{"formula": "Ra₃Mn₂O₈", "sg": "R3̄m, No. 166", "xc": "r²SCAN+U", "formation energy from the elements [eV per atom]": -2.39}
{"formula": "CsYMgI6", "sg": "P312", "xc": "r²SCAN+rVV10", "EFG tensor eigenvalue V_zz for Mg [×10²¹ V/m²]": -0.123, "(V_xx − V_yy)/V_zz at the Mg site": 0.00, "Mg NQCC (absolute value) [MHz]": 0.593, "maximum magnesium nuclear quadrupole resonance (NQR) frequency [MHz]": 0.178, "EFG tensor eigenvalue V_zz for I [×10²¹ V/m²]": -16.7, "(V_xx − V_yy)/V_zz at the I site": 0.24}
{"formula": "CsCeCrO₄", "sg": "Imma, No. 74", "xc": "r²SCAN+U", "net magnetic moment μ [μB per atom]": 0.43}
{"formula": "Y₃FeGa₃Sn₂", "sg": "P6̄2m, No. 189", "xc": "DFT-r2SCAN", "logarithmic derivative of the magnetic moment with respect to volume": 1.01, "inverse volume compressibility [GPa]": 72.0}
{"formula": "Nb₃FeCu", "sg": "Fmmm, No. 69", "case": "-0.75% isotropic strain within the (001) plane", "xc": "DFT-PBEsol", "electronic DOS in a window of about ±0.2 eV centered on the Fermi energy [states/eV per atom]": 1.162, "total energy per atom referenced to zero strain [meV/atom]": 0.801, "mean in-plane stress (negative in compression) [GPa]": -1.033}
{"formula": "Cs3LaHo2Se6", "sg": "C2/m", "xc": "DFT-HSE06", "remark": "4f levels left out", "theoretical direct band gap [eV]": 3.06}
{"formula": "YAsP4", "sg": "P21/m", "case": "(10-1) surface, ending in As (out of YAs) over Y (out of YAs) and 2 P, from the bulk band edges", "xc": "DFT-r2SCAN", "surface electron affinity [eV]": 4.57}
{"formula": "HfMnRu₂", "sg": "P4/mmm, No. 123", "xc": "r²SCAN with spin–orbit coupling", "orbital moment μ_L of Hf for spins parallel to the a axis [μ_B]": -0.004}